Compound & Space group & Method & Result \\
\hline
Hf$_3$Nb$_2$O$_{10}$ & I4/mmm & rSCAN & unit cell volume 316.8 Å³; number of atoms in the cell 30 \\
NaMnAsO$_4$ & I$\bar{4}$ & DFT (PBEsol) & unit cell volume (Z = 2) 218.9 Å³ \\
TiSSe & Cm & r2SCAN+D3(BJ) & unit cell volume 248.1 Å³; number of atoms in the cell 12; volume per atom 20.67 Å³ \\
ordered GaP$_{0.2}$As$_{0.8}$ & I$\bar{4}$m2 & PBEsol+D3(BJ) & unit cell volume 430.4 Å³; number of atoms in the cell 20; volume per atom 21.52 Å³ \\
InSCl & P3m1 & rev-vdW-DF2 & unit cell volume (Z = 1) 84.14 Å³; volume per atom 28.05 Å³ \\
lithium borocarbide & P6$_3$/mmc & r2SCAN+rVV10 & unit cell volume 45.30 Å³; number of formula units Z 2 \\
tantalum trichloride & C2/m & DFT (PBE) & unit cell volume 438.9 Å³; number of atoms in the cell 16 \\
La$_2$IrTe & R$\bar{3}$m & r2SCAN meta-GGA & unit cell volume (hexagonal axes) 364.1 Å³; number of atoms in the cell 12; volume per atom 30.34 Å³ \\